{"compound": "face-centered cubic platinum(111) contact on rhombohedral RbLaS2(10-14), coincidence cell 4", "method": "r²SCAN+rVV10 with HSE06 band edges", "remark": "this method failed a lab check: a barrier's change between two metals on one substrate", "electron barrier [eV]": 1.42, "hole barrier [eV]": 2.00}
{"compound": "cubic ScPd3(100) contact on trigonal SrZn2P2(10-11)", "method": "r²SCAN+rVV10 with HSE06 band edges", "remark": "this method failed a lab check: a barrier's change between two metals on one substrate", "electron barrier [eV]": 1.06, "hole barrier [eV]": 0.388}
{"compound": "trigonal tantalum hemicarbide (01-11) contact on chalcopyrite silver gallium telluride (103)", "method": "r²SCAN+rVV10 with HSE06 band edges", "remark": "this method failed a lab check: a barrier's change between two metals on one substrate", "electron barrier [eV]": 0.29, "hole barrier [eV]": 0.77}
{"compound": "Al(111) on ZrO2(100) (polar orthorhombic hafnia structure)", "method": "r²SCAN+rVV10 with HSE06 band edges", "electron barrier [eV]": 1.06, "experiment": "Al on ZrO2: Schottky barrier for electrons 1.6 eV (film, internal photoemission)"}